{"formula": "tetragonal CrRh₂Sn intermetallic", "sg": "I4/mmm", "case": "uniaxial strain ∥ [110]: -2%", "xc": "DFT (PBEsol)", "volume [Å³ per atom]": 14.6}
{"formula": "tetragonal lead aluminum fluoride PbAlF₅", "sg": "I4/m", "xc": "DFT (r2SCAN)", "energy above hull [meV/atom]": 5, "cohesive energy [eV/atom]": 4.87, "density [g/cm³]": 5.98, "formation energy with spin-orbit coupling [eV/atom]": -3.265}
{"formula": "trigonal barium magnesium arsenide BaMg₅As₄", "sg": "P-3m1", "xc": "DFT (r2SCAN)", "rms displacement along one axis at 298 K (Ba) [Å]": 0.097, "rms displacement along one axis at 298 K (Mg) [Å]": 0.115, "rms displacement along one axis at 298 K (As) [Å]": 0.093}
{"formula": "monoclinic Sc₄CNSe₂", "sg": "P2/m", "case": "neutral carbon vacancy, 32-atom host supercell", "xc": "DFT (r2SCAN)", "density of states within about 0.4 eV of the Fermi level [states/eV per atom]": 0.339}
{"formula": "PtSbS4", "sg": "C2/m", "xc": "r2SCAN+rVV10", "mean interband ε2 from 800 to 2500 nm": 4.7}
{"formula": "orthorhombic silver indium antimonide AgInSb", "sg": "Ima2", "xc": "DFT (r2SCAN)", "density of states within about 0.2 eV of the Fermi level [states/eV per atom]": 0.419, "Drude plasma energy (mean over directions) [eV]": 5.975, "resistivity times mean free path, ρλ (mean over directions) [10⁻¹⁶ Ω m²]": 12.93}
{"formula": "tetragonal strontium hafnium zirconium oxide Sr₂HfZrO₆", "sg": "I4/m", "xc": "DFT (r2SCAN)", "mean electron effective mass [electron masses]": 0.67}
{"formula": "Rb3K3Hg3TeSe2", "sg": "Imm2", "xc": "DFT (r2SCAN)", "mean distance from Se to its 8 nearest neighbours [Å]": 3.510}